Computed values

When TaNb3Ni2Si4 (Cm) is calculated with PBEsol, the volume of the unit cell is 278.7 Å³ and the number of atoms in the cell is 20.
When InSnSb (F-43m) is calculated with sX-LDA, the volume of the unit cell (Z = 4) is 358.6 Å³.
When SrCaSe2 (P4/nmm) is calculated with r²SCAN+rVV10, the volume of the unit cell is 225.4 Å³ and the number of formula units Z is 2.
When InNbO4 (P2/c) is calculated with rVV10, the volume of the unit cell is 150.8 Å³ and the number of atoms in the cell is 12.
When triclinic MgCd$_{2}$S$_{2}$Se (#1) is calculated with r2SCAN, the volume of the unit cell is 244.4 Å³ and the number of formula units Z is 2.
We ran PBE on monoclinic ordered Cd$_{0.25}$Zn$_{0.75}$O (#6) and found that its volume of the unit cell is 215.4 Å³ and its number of atoms in the cell is 16.
When Y5Cu2Zn (I4/mcm) is calculated with r2SCAN, the volume of the unit cell is 784.3 Å³ and the number of atoms in the cell is 32.
We ran r²SCAN+D4 on α-VTeO$_{4}$ (#14) and found that its volume of the unit cell is 314.6 Å³ and its number of formula units Z is 4.
When tetragonal Sr$_{2}$Pd$_{3}$AuGa$_{4}$ (#115) is calculated with r2SCAN, the volume of the unit cell is 203.2 Å³ and the number of formula units Z is 1.
When tetragonal AlGaS$_{5}$ (#82) is calculated with HSE06, the volume of the unit cell (14 atoms) is 298.7 Å³ and the volume per atom is 21.34 Å³.
We ran PBEsol on Pt6AuAs (Fm-3m) and found that its volume of the unit cell (Z = 4) is 493.5 Å³.
We ran PET-OMat-S (machine-learned potential) on VNiSi (F-43m) and found that its volume of the unit cell (12 atoms) is 163.6 Å³ and its volume per atom is 13.64 Å³.
When BaSr2Ca2Mg (I-4m2) is calculated with MACE-MPA-0 (machine-learned potential), the volume of the unit cell is 1103 Å³ and the number of atoms in the cell is 24.
When orthorhombic Ca$_{3}$Bi$_{2}$Fe$_{2}$O$_{9}$ (#36) is calculated with r2SCAN, the volume of the unit cell is 942.7 Å³ and the number of atoms in the cell is 64.
When Au2BrCl (Cmm2) is calculated with r²SCAN+rVV10, the volume of the unit cell is 208.1 Å³, the number of atoms in the cell is 8 and the volume per atom is 26.01 Å³.
When K2MgV2O7 (P42/mnm) is calculated with r2SCAN, the volume of the unit cell (48 atoms) is 794.9 Å³ and the volume per atom is 16.56 Å³.
We ran r²SCAN+rVV10 on monoclinic K$_{2}$TiSb$_{2}$Se$_{6}$ (#12) and found that its volume of the unit cell is 633.4 Å³ and its number of formula units Z is 2.
We ran PBEsol on tetragonal potassium tetrafluoropalladate(II) (#123) and found that its volume of the unit cell is 126.5 Å³ and its number of atoms in the cell is 7.
When trigonal Ce$_{6}$TiSi$_{2}$S$_{14}$ (#143) is calculated with r2SCAN, the volume of the unit cell (Z = 1) is 526.0 Å³.
We ran BLYP on cubic Rh$_{2}$AgGe (#225) and found that its volume of the unit cell is 254.5 Å³ and its number of atoms in the cell is 16.
When cubic Mn$_{3}$AlN (#221) is calculated with r2SCAN, the volume of the unit cell (5 atoms) is 60.85 Å³ and the volume per atom is 12.17 Å³.
When monoclinic Ir$_{2}$Sn$_{3}$ (#15) is calculated with PET-MAD-S 1.6 (machine-learned potential), the volume of the unit cell (20 atoms) is 432.4 Å³.
We ran r2SCAN on orthorhombic Cu$_{14}$AuAl (#38) and found that its volume of the unit cell is 385.6 Å³ and its number of formula units Z is 2.
When MnCoP (P-62m) is calculated with PBEsol, the volume of the unit cell (Z = 3) is 97.55 Å³.
We ran PBEsol on Ba3ZrSn2O9 (P4/mmm) and found that its volume of the unit cell (Z = 1) is 214.1 Å³.
We ran LDA on rhombohedral ZrTeHI (#160) and found that its volume of the unit cell (hexagonal axes) is 256.1 Å³ and its number of formula units Z is 3.
When orthorhombic FePd$_{5}$ (#65) is calculated with OFR2, the volume of the unit cell is 171.5 Å³ and the number of formula units Z is 2.
We ran HSE06 on monoclinic AgGeSiAs$_{3}$ (#8) and found that its volume of the unit cell is 277.1 Å³ and its number of formula units Z is 2.
When wurtzite BP (P63mc) is calculated with PBEsol, the volume of the unit cell is 46.29 Å³ and the number of formula units Z is 2.
We ran r²SCAN+rVV10 on rhombohedral La$_{8}$As$_{4}$P$_{3}$S (#166) and found that its volume of the unit cell (hexagonal axes, 48 atoms) is 1355 Å³ and its volume per atom is 28.23 Å³.
When orthorhombic Nb$_{2}$Si$_{3}$C$_{5}$ (#44) is calculated with PET-MAD-S 1.6 (machine-learned potential), the volume of the unit cell is 236.9 Å³ and the number of atoms in the cell is 20.
We ran BLYP on tetragonal ZrMn$_{4}$Al$_{8}$ (#139) and found that its volume of the unit cell is 384.2 Å³, its number of formula units Z is 2 and its volume per atom is 14.78 Å³.